First-principles data

C₉H₄Br₃N [P2₁/c, #14] by r²SCAN+rVV10 -> VB1–VB2 splitting 0.00 eV
C₁₀H₁₀Cl₄OTi₂ [P2₁/c, #14] by r²SCAN+rVV10 -> VB1–VB2 splitting 0.00 eV
SrTeS₃ [P2₁/m, #11] by r²SCAN+rVV10 -> VB1–VB2 splitting 0.60 eV
NaSr₄B₃N₆ [Im3̄m, #229] by r2SCAN meta-GGA -> VB1–VB2 splitting 0.00 eV